Within DFT-r2SCAN, tetragonal Sr₄LaRh₁₂ [I4̄m2] is found to have a total magnetic moment per formula unit of 2.0 μB.

Within r2SCAN+rVV10, hexagonal Au₂ZrOSe₄ [P6₃/mmc] is found to have a total magnetic moment per formula unit of 0.00 μB.

Within DFT-r2SCAN, monoclinic NiMn₂Fe₂Se₅ [C2] is found to have a total magnetic moment per formula unit of 0.00 μB.

double perovskite Ba₂NiMoO₆ was studied in DFT-HSE06 (remark: other calculations of this phase find no net moment), where its total magnetic moment per formula unit equals 2.0 μB.

Within DFT-r2SCAN, rhombohedral Na₅Ag₂Tl₅ [R3̄m] is found to have a total magnetic moment per formula unit of 0.00 μB.

Within DFT-r2SCAN, monoclinic TiCr₂P₃ [Pm] is found to have a total magnetic moment per formula unit of 0.00 μB.

Li5RhO4 [C2/m] was studied in PBEsol+SOC (remark: other calculations of this phase find no net moment), where its total magnetic moment per formula unit equals 1.98 μB.

orthorhombic KMo₂O₅ [Pnma] was studied in DFT-r2SCAN, where its total magnetic moment per formula unit equals 0.00 μB.

hexagonal La₂Cd₆Sn₃ [P6̄2m] was studied in DFT-r2SCAN, where its total magnetic moment per formula unit equals 0.00 μB.

Within DFT-r2SCAN, orthorhombic NaLiTl [Cmcm] is found to have a total magnetic moment per formula unit of 0.00 μB.

Within DFT-r2SCAN, orthorhombic Ba₂CdAs₂ [Pmmn] is found to have a total magnetic moment per formula unit of 0.00 μB.

spinel CdCr2O4 [Fd-3m] was studied in DFT-r2SCAN (remark: the magnetic order is undecided), where its total magnetic moment per formula unit equals 0.00 μB.

monoclinic Ca₁₃Mg₈Te₇O₄₂ [Cm] was studied in DFT-r2SCAN, where its total magnetic moment per formula unit equals 0.00 μB.

orthorhombic sodium trifluoroberyllate (NaBeF₃) [Pnma] was studied in r2SCAN+rVV10, where its total magnetic moment per formula unit equals 0.00 μB.

triclinic C₅H₈O₄Se₃ [P1] was studied in r2SCAN+D3, where its total magnetic moment per formula unit equals 0.00 μB.

Within DFT-r2SCAN, PbFCl-type dysprosium oxychloride (remark: 4f moments left out) is found to have a total magnetic moment per formula unit of 0.00 μB.

Within r2SCAN+rVV10, orthorhombic MnSbS₂Cl [Pnma] (remark: not the ground state) is found to have a total magnetic moment per formula unit of 5.0 μB.

Within DFT-PBEsol, Ta24Os5Ir3 [Im-3] is found to have a total magnetic moment per formula unit of 0.00 μB.

cubic BaSrZnWO₆ [F4̄3m] was studied in DFT-r2SCAN, where its total magnetic moment per formula unit equals 0.00 μB.

Within r2SCAN+U, monoclinic potassium gadolinium tungstate (remark: the magnetic order is undecided) is found to have a total magnetic moment per formula unit of 0.00 μB.

monoclinic Na₃IrH₆ [P2₁/c] was studied in DFT-r2SCAN, where its total magnetic moment per formula unit equals 0.00 μB.

triclinic Li₄FeCrO₆ [P1] was studied in r2SCAN+U, where its total magnetic moment per formula unit equals 0.00 μB.

trigonal Ba₃FeNb₂O₉ [P3̄m1] was studied in r2SCAN+U, where its total magnetic moment per formula unit equals 0.00 μB.

Within DFT-r2SCAN, monoclinic Tl₃Pu₂TiS₆ [C2/m] is found to have a total magnetic moment per formula unit of 11.00 μB.